DFT results

Compound & Symmetry & Method & Result \\
\hline
SrSn2Sb2 & P-3m1 & r2SCAN+rVV10 & conventional cell volume 170.9 Å³; number of atoms in the cell 5; volume per atom 34.17 Å³ \\
hexagonal CHf$_2$N$_3$Ta$_2$ & P$\bar{6}$m2, hexagonal & PBE & conventional cell volume 92.37 Å³; number of formula units Z 1 \\